According to DFT (r2SCAN), the neutral yttrium vacancy (V_Y) in YRh3B2 [#191] (Y-rich chemical potentials) has an E_f (unrelaxed) of 4.24 eV and a net magnetic moment change Δμ of 0.0 Bohr magnetons.
At the DFT (r2SCAN) level, the neutral oxygen vacancy (V_O) in Ag2Cu2O3 [#141] (lattice site 8e, (x, y, z) = (0, 0.25, 0.14), at the O-rich chemical potential) shows an E_f (unrelaxed) of 3.04 eV and a net magnetic moment change Δμ of 0.0 Bohr magnetons.